Calculated properties

formula & space group & system & theory & result \\
\hline
Gd4Mo4O11 & Pbam & (010) surface, ending in Gd over Gd and 4 O & r2SCAN+U & occupied surface-state level above the bulk VBM 0.18 eV; onset of empty surface states below the bulk CB edge 0.71 eV; average surface stress (f$_{xx}$ + f$_{yy}$)/2 (positive in tension) -0.7 N/m \\
(100) ZrHfO$_4$ surface & I4$_1$md, #109 & terminated by O over HfZrO$_2$ & r²SCAN & occupied surface-state level above the bulk VBM 0.22 eV; onset of empty surface states below the bulk CB edge 0.37 eV; average surface stress (f$_{xx}$ + f$_{yy}$)/2 (positive in tension) 0.9 N/m \\
BaYCuSe3 & Cmcm & (011) surface, ending in Cu over Se & r2SCAN+rVV10 & occupied surface-state level above the bulk VBM 0.48 eV; average surface stress (f$_{xx}$ + f$_{yy}$)/2 (positive in tension) 0.9 N/m \\
(011) monoclinic Li$_2$MnS$_2$O$_8$ surface & P2$_1$/c, #14 & terminated by O over Li, O, S and O & r2SCAN+U & occupied surface-state level above the bulk VBM 0.64 eV; onset of empty surface states below the bulk CB edge 0.12 eV; average surface stress (f$_{xx}$ + f$_{yy}$)/2 (positive in tension) 0.5 N/m \\
(010) clinopyroxene ZnCaGe$_2$O$_6$ surface & C2/c, #15 & terminated by 2 O over Ca & r²SCAN & occupied surface-state level above the bulk VBM 0.17 eV; average surface stress (f$_{xx}$ + f$_{yy}$)/2 (positive in tension) 1.3 N/m \\
(110) tetragonal CoCs$_3$Cl$_5$ surface & I4/mcm, #140 & terminated by half a layer of Cs$_2$Cl$_2$ over Cs & r2SCAN+U+rVV10 & occupied surface-state level above the bulk VBM 0.28 eV; average surface stress (f$_{xx}$ + f$_{yy}$)/2 (positive in tension) -0.1 N/m \\
(010) orthorhombic Zn$_3$Rb$_2$S$_4$ surface & Ibam, #72 & terminated by Zn over 2 S & r²SCAN & occupied surface-state level above the bulk VBM 0.32 eV; average surface stress (f$_{xx}$ + f$_{yy}$)/2 (positive in tension) -0.2 N/m \\
(100) orthorhombic perovskite ZrSrO$_3$ surface & Pnma, #62 & terminated by 2 O over SrO & r²SCAN & occupied surface-state level above the bulk VBM 0.41 eV; average surface stress (f$_{xx}$ + f$_{yy}$)/2 (positive in tension) 0.8 N/m \\
(10$\bar{1}$2) trigonal ZnSbAsO$_6$ surface & P$\bar{3}$1c, #163 & terminated by 2 O over O & r²SCAN & occupied surface-state level above the bulk VBM 0.61 eV; average surface stress (f$_{xx}$ + f$_{yy}$)/2 (positive in tension) -0.2 N/m \\
(10$\bar{2}$) monoclinic Mo$_2$FeNaO$_8$ surface & C2/c, #15 & terminated by O over O & r2SCAN+U & occupied surface-state level above the bulk VBM 0.31 eV; average surface stress (f$_{xx}$ + f$_{yy}$)/2 (positive in tension) 0.6 N/m \\
(010) monoclinic BaSi$_7$N$_{10}$ surface & Pc, #7 & terminated by N over Ba, 2 Si and 2 N & r²SCAN & occupied surface-state level above the bulk VBM 0.62 eV; onset of empty surface states below the bulk CB edge 1.18 eV; average surface stress (f$_{xx}$ + f$_{yy}$)/2 (positive in tension) 0.1 N/m \\